Simulation summary

* GaAl2BP4 in P3m1: r2SCAN meta-GGA cell volume V 146.0 Å³, number of formula units Z 1
* KAg3ZrS4 in P-43m: r2SCAN+rVV10 cell volume V (Z = 1) 241.1 Å³
* anti-CdI2-type Ag2F: r2SCAN meta-GGA cell volume V (Z = 1) 44.46 Å³
* Tl3Mn2PaSe6 in C2/m: r2SCAN+rVV10 cell volume V 626.9 Å³, number of formula units Z 2
* NaAcSbH in P-6m2: rVV10 cell volume V (4 atoms) 96.51 Å³
* Sr2CoIn3 in P63/mmc: DFT (PBE) cell volume V (Z = 2) 314.0 Å³
* YNi4P2 in P42/mnm: r2SCAN meta-GGA cell volume V (14 atoms) 178.1 Å³
* K3Cu3Th2S7 in Cmcm: LAK cell volume V (60 atoms) 1450 Å³
* LiMoF4 in P2/c: r2SCAN+U cell volume V (12 atoms) 140.0 Å³
* HfPdCuIn in F-43m: MS-PBEl cell volume V 267.5 Å³, number of formula units Z 4
* SrZnSi in P63/mmc: optB86b-vdW cell volume V 141.5 Å³, number of atoms in the cell 6
* YScSi in P4/nmm: vdW-DF-cx cell volume V 133.3 Å³, number of formula units Z 2
* Au2Al2C3 in R3m: AM05 cell volume V (hexagonal axes, 21 atoms) 278.6 Å³, volume per atom 13.27 Å³
* TmMg7Pd8Sn8 in F-43m: r2SCAN meta-GGA cell volume V (Z = 4) 2034 Å³
* Y5Pt4 in Pnma: r2SCAN meta-GGA cell volume V (Z = 4) 830.9 Å³
* Nb3WPt2Al6 in R3m: DFT (PBEsol) cell volume V (hexagonal axes, Z = 3) 547.3 Å³